{"compound": "Pd3Ag4Bi", "space_group": "I4/mmm", "method": "DFT (r2SCAN)", "volume of the unit cell [Å³]": 281.4, "number of atoms in the cell": 16}
{"compound": "CsHg3Bi", "space_group": "Cmcm", "method": "r²SCAN+rVV10", "volume of the unit cell (20 atoms) [Å³]": 655.2, "volume per atom [Å³]": 32.76}
{"compound": "HfAu4Al", "space_group": "Cmmm", "method": "DFT (r2SCAN)", "volume of the unit cell [Å³]": 208.9, "number of atoms in the cell": 12}
{"compound": "ordered InSe0.5S0.5", "space_group": "Cm", "method": "PBE+D3(BJ)", "volume of the unit cell (8 atoms) [Å³]": 222.0, "volume per atom [Å³]": 27.76}
{"compound": "MgZnSiO4", "space_group": "Imma", "method": "DFT-PBEsol", "volume of the unit cell (28 atoms) [Å³]": 276.1}
{"compound": "In5P3As2", "space_group": "R3m", "method": "GFN1-xTB (tight binding)", "volume of the unit cell (hexagonal axes) [Å³]": 813.9, "number of formula units Z": 3}
{"compound": "Nb5V2", "space_group": "R-3m", "method": "TM", "volume of the unit cell (hexagonal axes, 21 atoms) [Å³]": 348.3}
{"compound": "Cs3BC7", "space_group": "R-3m", "method": "r²SCAN+rVV10", "volume of the unit cell (hexagonal axes, 66 atoms) [Å³]": 2051}